DFT-r2SCAN run on Na2TlPO4 (I-42m, No. 121) finished: formation enthalpy = -2.16 eV per atom
DFT-r2SCAN run on SrCu2ThS4 (C2/m, No. 12) finished: formation enthalpy = -1.52 eV per atom
DFT-PBEsol run on orthorhombic perovskite ScAlO3 finished: formation enthalpy = -3.36 eV per atom
DFT-PBEsol run on Co5Ir2 (C2/m, No. 12) finished: formation enthalpy = 0.04 eV per atom
DFT-r2SCAN run on W2Co (I4/mcm, No. 140) finished: formation enthalpy = 0.11 eV per atom
PET-OMat-S (machine-learned potential) run on FeMnS3 (P21/m, No. 11) finished: formation enthalpy = -0.50 eV per atom
DFT-r2SCAN run on La3Ir2Al4 (C2/m, No. 12) finished: formation enthalpy = -0.71 eV per atom
DFT-r2SCAN run on Y2TiAl3 (R-3m, No. 166) finished: formation enthalpy = -0.49 eV per atom
MACE-MPA-0 (machine-learned potential) run on Hf2TaNiSi4 (Pmm2) finished: formation enthalpy = -0.37 eV per atom
r²SCAN+U run on CuMn2O5 (Cc, No. 9) finished: formation enthalpy = -1.53 eV per atom
DFT-r2SCAN run on ScPd7 (Fm-3m) finished: formation enthalpy = -0.45 eV per atom
DFT-HSE06 run on Sr3Cr2O8 (R-3m, No. 166) finished: formation enthalpy = -2.44 eV per atom
DFT-r2SCAN run on Y2TiWO8 (C2, No. 5) finished: formation enthalpy = -3.33 eV per atom
OFR2 run on Nb2Co3Ge (P63/mmc, No. 194) (remark: doubtful: it includes the strain energy of another functional's geometry) finished: formation enthalpy = -0.32 eV per atom
DFT-r2SCAN run on Pb3Sn2Se2Te3 (C2/m) finished: formation enthalpy = -0.47 eV per atom
DFT-r2SCAN run on Ca2La (C2/m, No. 12) finished: formation enthalpy = 0.03 eV per atom